Simulation summary

compound, symmetry, case, method, remark, result
Mg3Ag, P63cm, -, r2SCAN, -, interband ε2 at 3 eV 5.3; interband ε2 at 5 eV 1.1
Mg4Mn5Te3O18, C2/c, -, r2SCAN+U, -, shear modulus of elasticity 46 GPa; modulus of elasticity 122 GPa
Mg4Pt2InGa, "P-6m2, hexagonal", -, r2SCAN, -, reflectivity (450 nm) 47 %; reflectivity (550 nm) 55 %; reflectivity (633 nm) 52 %; reflectivity (650 nm) 52 %
NiInTiSe3, P21/m, -, r2SCAN, -, electric field gradient Vzz at Ni -3.59 ×10²¹ V/m²; asymmetry parameter η of the Ni EFG tensor 0.75; unsigned quadrupole coupling constant (QCC) of Ni 14.1 MHz; highest Ni NQR frequency 7.66 MHz; electric field gradient Vzz at In 4.50 ×10²¹ V/m²; asymmetry parameter η of the In EFG tensor 0.27
FeNb5O14, "P1, triclinic", -, r2SCAN, -, formation energy per atom -2.7 eV per atom
AgSb2F12, "P-1, triclinic", -, r2SCAN, -, crystallographic density Dx 4.43 g cm⁻³; formation energy with respect to competing phases -15 meV atom⁻¹; cohesive energy 3.47 eV per atom
Na2MgSiO4, "Pc, monoclinic", at 600 K, r2SCAN, -, cubic anharmonicity of the forces at classical thermal amplitudes as a percentage of the harmonic term 22; % of heat-carrying phonon scattering from 4ph processes 17; percentage of lattice thermal conductivity from wave-like tunnelling 25
Ba2BiInS5, Cmc21, Sn on In's site, HSE06, further charges may be stable, (+/-) defect level above the top of the valence band 1.70 eV; (+/-) defect level below the bottom of the conduction band 0.57 eV
InAl53N54, "R3, rhombohedral", -, HSE06, -, theoretical fundamental gap including spin–orbit effects 5.38 eV
orthorhombic V2MoO8(010) grown on rhombohedral MoS2(0001), -, -, r2SCAN+rVV10 with HSE06 band edges, -, valence-band offset (V2MoO8 minus MoS2) -1.97 eV; conduction-band offset (V2MoO8 minus MoS2) -1.43 eV
KNaCoBr4, "P21/m, monoclinic", -, r2SCAN+U+rVV10 shifted to the HSE06 gap, -, optical absorption edge at 1 μm⁻¹ (direct transitions only) 4.33 eV; theoretical absorption threshold measured from the band-gap energy 0.08 eV; optical absorption edge at 10 μm⁻¹ (direct transitions only) 4.54 eV; α_direct at λ = 589 nm 0.00 per μm; ideal solar cell efficiency for a 0.5 μm thick absorber with direct absorption only 0.0 %
Ge4SOTe2, "Fmm2, orthorhombic", -, MS-B86bl, -, theoretical Eg^dir 0.612 eV
Pd5Al6, "Immm, orthorhombic", -, r2SCAN, -, formation energy per atom -0.8 eV per atom
Ti7TaN8, Fm-3m, "neutral Ta vacancy, Ta-rich", r2SCAN, -, formation energy before geometry optimization 2.31 eV; variation of the total magnetic moment 0.0 μB
Sc6AuSb2, "P-62m, hexagonal", -, r2SCAN, -, orbital-resolved DOS at EF for Sc 3d (eV⁻¹ per Sc atom) 0.81; orbital-resolved DOS at EF for Au 5d (eV⁻¹ per Au atom) 0.072; orbital-resolved DOS at EF for Sb 5s (eV⁻¹ per Sb atom) 0.007; orbital-resolved DOS at EF for Sb 5p (eV⁻¹ per Sb atom) 0.054
AgCr2Te4, Fd-3m, -, r2SCAN+rVV10, -, modulus of the Cr atomic spin moment with SO coupling 3.12 μB; modulus of the Te atomic spin moment with SO coupling 0.16 μB; net spin moment with SOC 5.68 μB per formula unit
CuIn3As2Se2, "P-4m2, tetragonal", -, r2SCAN+rVV10, -, theoretical E_gap 0.0 eV
Rb2PdH4(101) surface, "P42/mnm, tetragonal", "outermost layer Rb, subsurface 2 H", r2SCAN, -, average surface stress (fxx + fyy)/2 (positive in tension) 0.3 N/m
Sc7Bi, Fm-3m, -, r2SCAN, -, interband ε2 at 0.5 eV 61; interband ε2 at 0.75 eV 46; interband ε2 at 1 eV 33; interband ε2 at 1.25 eV 28; interband ε2 at 1.5 eV 26; interband ε2 at 2 eV 15
melt-quenched amorphous SiC1.381 (2.608 g/cm3), -, -, r2SCAN+rVV10, a learned potential made the glass, pressure in the simulation cell -8.0 GPa
Sr6Zn5Al, "Cmmm, orthorhombic", -, r2SCAN, -, bulk elastic modulus 28 GPa
Mg3Al2Si3O12, "Ia-3d, cubic", -, r2SCAN, -, vibrational free energy F_vib at T = 50 K 90 meV atom⁻¹; vibrational free energy F_vib at T = 100 K 89 meV atom⁻¹; vibrational free energy F_vib at T = 200 K 84 meV atom⁻¹; vibrational free energy F_vib at T = 298 K 73 meV atom⁻¹; vibrational free energy F_vib at T = 600 K 9 meV atom⁻¹; vibrational free energy F_vib at T = 1000 K -129 meV atom⁻¹
NaCuZrSe3, Pnma, (100) surface, r2SCAN+rVV10, -, surface energy per unit area 0.4 J/m^2
Ca3Pt7Zn2, "C2/m, monoclinic", "neutral Pt vacancy (V_Pt) (7-fold site), 36-atom cell, from the pure elements", r2SCAN+SOC, doubtful: it includes the strain energy of another functional's geometry, formation energy 2.0 eV